First-principles data

Compound, Symmetry, Functional, Result
Ag1 Cu2 S8 Ti3, R-3m, r2SCAN, "volume of the conventional unit cell (hexagonal axes, 42 atoms) 769.3 Å³"
Al6 Hf1 Sc2, P6/mmm, r2SCAN, volume of the conventional unit cell 161.0 Å³; number of atoms in the cell 9
Pt2 Se8 Sn1 Zr1, P1, rev-vdW-DF2, volume of the conventional unit cell (24 atoms) 567.4 Å³; volume per atom 23.64 Å³
SrEu2Cl6, P-3m1, r2SCAN, unit cell volume (Z = 1) 253.1 Å³
PdTiO4, I41md, r2SCANh, cell volume V 250.3 Å³; number of atoms in the cell 24
Co1 Si1 Ta4, I422, HSE06, cell volume V (Z = 2) 187.8 Å³
H5 Li4 Ru1, I4/m, r2SCAN, volume of the conventional unit cell 158.6 Å³; number of formula units Z 2; volume per atom 7.930 Å³
beta-NaFeO2-type ZnGeN2, -, r2SCAN, unit-cell volume (16 atoms) 181.6 Å³
ErNi2Sn2, P4/nmm, r2SCAN, cell volume (Z = 2) 188.3 Å³; volume per atom 18.83 Å³
Nb1 Pb2, Fddd, r2SCAN, cell volume (48 atoms) 1168 Å³
Co1 Fe3 Ni1, Fmm2, PET-OMat-S (machine-learned potential), unit cell volume 227.9 Å³; number of formula units Z 4
K2VMnF6, Fm-3m, SevenNet-0 (machine-learned potential), volume of the unit cell 607.5 Å³; number of formula units Z 4
Se, Pbam, PBE+D3(BJ), cell volume V (4 atoms) 88.14 Å³
Mo1 Pt1 S4, P2/m, rev-vdW-DF2, cell volume V 111.4 Å³; number of atoms in the cell 6
Mg1 Mn2 Mo1 O6, Ibca, r2SCAN+U, cell volume V (Z = 8) 884.0 Å³; volume per atom 11.05 Å³
Pt2 Re1 Ti3, P4/mmm, PET-OMat-S (machine-learned potential), volume of the unit cell 93.87 Å³; number of atoms in the cell 6; volume per atom 15.65 Å³